First-principles data

| Formula | Symmetry | Case | Functional | Mean width of the phonons, as a share of their frequency, at 300 K by the Boltzmann equation in r2SCAN+U [%] | Share of the lattice thermal conductivity that is tunnelling between modes at 300 K by the Boltzmann equation in r2SCAN+U [%] |
|---|---|---|---|---|---|
| Cs5NiO2(O2)2 | #1 | temperature: 300 | Boltzmann equation in r²SCAN+U | 6.97 | 23.67 |